Computed values

Y2ScGe2 (P4/mbm) | DFT-r2SCAN | calculated band gap 0.0 eV
orthorhombic lanthanum ferrite, temperature: 300 K | r2SCAN+U | frequency below which heat is carried (50%) 55 cm-1 | frequency below which heat is carried (90%) 249 cm-1
YPd2Sb (P6_3/mmc), (11-20)-oriented surface, 11.3 Å thin film | DFT-r2SCAN | density of states within about 0.2 eV of the Fermi level 0.546 states/eV per atom
MnC18N5H16O4 (P-1), ε_[001] = +1.5%, uniaxial | RS-DDH | calculated band gap 3.8 eV
CrCo7 (P-6m2) | DFT-r2SCAN | permittivity at 633 nm (ε1) -6.8 | permittivity at 633 nm (ε2) 43
La4CoIn (C2/m) | r2SCAN+rVV10 | volume 29 Å³/atom
TiNiCu (I4mm), (110) surface, no spin | DFT-r2SCAN | work function 4.6 eV
C12H8O4 (P-1) | r2SCAN+rVV10 | shear modulus 11.8 GPa | Young's modulus 30.9 GPa | Poisson ratio 0.31 | density 1.65 g/cm³ | hydrostatic bulk modulus 14.9 GPa | universal anisotropy index 37
Zn5Al2S8 (I-4m2) | r2SCAN shifted to the HSE06 gap | onset of direct absorption at 1 per μm 3.65 eV | calculated onset above band gap 0.09 eV | onset of direct absorption at 10 per μm 4.72 eV | direct absorption at 589 nm 0.00 per μm | efficiency of an ideal solar cell 0.5 μm thick by direct absorption 0.7 %
Ti2InN (P6_3/mmc) | DFT-r2SCAN (remark: without LO-TO splitting) | top optical phonon 576 cm-1
Al2GeS (I-42d) | HSE06 + spin-orbit coupling | undoped Seebeck coefficient with scattering by density of states (900 K) -957 μV/K
ErCrCoSi2 (P4/nmm) | PBEsol+DMFT at 600 K with a fixed double counting, paramagnetic (remark: 4f levels left out; 4f moments left out) | paramagnet's gap by DMFT 0.0 eV | instantaneous local moment by DMFT 3.45 μB | lasting local moment by DMFT 3.08 μB
ZrScPd4Zn6 (I4mm) | r2SCAN+D3(BJ)+SOC | density of states within about 0.4 eV of the Fermi level 0.507 states/eV per atom
amorphous Ge40Se39S21 | r2SCAN+rVV10 (remark: a learned potential made the glass; this method failed its lab check; its conductivities tend to be low) | Allen-Feldman thermal conductivity at 300 K 0.182 W/(m K) | thermal diffusivity at 300 K 0.129 mm²/s
SrMoCoP2 (I-4m2) | r2SCAN + spin-orbit coupling | magnetic anisotropy constant 0.25 MJ/m³ | magnetic anisotropy energy 0.14 meV per magnetic atom
Ag3TcBr7 (Cm) | r2SCAN+rVV10 | energy above hull 76 meV/atom | cohesive energy 2.84 eV/atom | density 5.24 g/cm³
ordered Hf0.25Zr0.75O2 (P1) | DFT-HSE06 | calculated least direct gap 5.74 eV | calculated band gap with spin-orbit coupling 5.53 eV | calculated least direct gap with spin-orbit coupling 5.73 eV
two-layer InGeTe3 | r2SCAN+rVV10 | normal stiffness 39.0 GPa/nm | shear stiffness 12.2 GPa/nm | gap between the layers' outermost nuclei 3.43 Å
ordered Mg0.2Hg0.6Zn0.2Te (R3m), 3 GPa | DFT-PBEsol (remark: without LO-TO splitting) | top optical phonon 288 cm-1
Nb2Ge (I4/mcm), Hf_{Nb} defect, 1 in every 16 substituted | r2SCAN+SOC | substitution energy -0.5 eV
Yb2Zn(SO4)2(TeO3)2 (P-1) | DFT-r2SCAN | magnetisation 0.078 T
glassy In–Ge–Te–Se (13 at.% In, 48 at.% Ge, 12 at.% Te and 27 at.% Se) | r2SCAN+rVV10 (remark: a learned potential made the glass) | density 5.330 g/cm³ | Young's modulus 42.821 GPa | mean coordination 3.403 | mean bond length 2.595 Å | formation energy -0.106 eV/atom
Na3AlBi2 (Ibam) | r2SCAN+rVV10 shifted to the HSE06 gap | refractive index at 589 nm (along a) 3.33 | refractive index at 589 nm (along b) 4.02 | refractive index at 589 nm (along c) 4.41
NbRu5Si4 (P4/mmm) | DFT-r2SCAN (remark: metallic, and in good metals electrons carry most of the heat) | bulk over shear modulus 2.74 | longitudinal sound speed 6.65 km/s | transverse sound speed 3.30 km/s | mean sound speed 3.70 km/s | Debye temperature 469 K | minimum lattice thermal conductivity 1.3 W/(m K)